Computed values

r²SCAN run on Ba4Au3S (Pm) finished: principal EFG component V_zz at the S site = -0.45 ×10²¹ V/m², electric field gradient asymmetry η at the sulfur nucleus = 0.93, abs(C_Q) for S = 0.750 MHz, highest pure quadrupole resonance frequency of sulfur = 0.426 MHz
HSE06 run on barium zirconate (I4/mcm), N_O, Wyckoff site 4a, x = 0, y = 0, z = 0.25 finished: triple donor level (3+/2+) above E_v = 1.15 eV, triple donor level (3+/2+) below E_c = 3.55 eV, acceptor ionization energy (0/1-) = 1.85 eV, acceptor level (0/1-) below E_c = 2.84 eV
r²SCAN run on Ti4C (R-3m) finished: d ln M/d ln V = 4.61
LDA run on Ag2GeS3 (P21/c), (001) surface, 11.7 Å film finished: surface EA = 4.02 eV
r²SCAN run on Y2Pd3Ga9 (C2/c) finished: formation energy per atom = -0.62 eV atom⁻¹
r²SCAN run on Ti9Se2 (Pbam) (remark: metallic, and in good metals electrons carry most of the heat) finished: bulk/shear modulus ratio = 2.09, longitudinal acoustic velocity = 5.99 km/s, sound velocity v_T (shear mode) = 3.24 km/s, mean sound speed = 3.61 km/s, T_Debye = 421 K, κ_ph,min = 1.1 W/mK
r²SCAN run on tetragonal WO3 (P4/ncc) finished: bulk modulus under hydrostatic loading = 76.2 GPa [experimental value: WO3 (P21/c): bulk modulus = 27 GPa]
r²SCAN run on Sm4Mg3Co2 (P2/m), neutral V_Mg, 1b site (0, 0.5, 0), under Mg-rich conditions finished: unrelaxed defect formation energy = 1.45 eV, change in net magnetisation with 4f moments omitted = 0.4 Bohr magnetons
optB88-vdW run on HfZr2Cu (P4/mmm), biaxially strained by +0.8% in the (001) plane finished: near-Fermi-level density of states (DOS, window half-width ≈ 0.2 eV) = 0.864 states/eV per atom, mean Fermi speed = 2.942 10⁵ m/s, E(ε) − E(0) = 1.258 meV atom⁻¹, average of the two in-plane principal stresses (tension taken as positive) = 1.028 GPa
HSE06 run on SrS (Pm-3m), (110) surface, ending in SrS over SrS, from the bulk band edges finished: VBM depth below vacuum = 4.42 eV
r²SCAN run on Ir2PdZn3 (Cmmm) finished: ρ_calc = 13.97 g cm⁻³, average nearest-neighbor distance = 2.597 Å, a = 4.230 Å, b-axis lattice constant = 12.69 Å, length of lattice vector c = 3.043 Å, average nearest-neighbor distance at the 14-coordinate Pd site = 2.779 Å
r²SCAN run on Nd2(CN2)S2 (C2/m) finished: hole effective mass at 7° from the a axis = 1.2 m0, hole eff. mass (b direction) = 1.8 m0, hole effective mass at 7° from the normal to the ab plane = 1.9 m0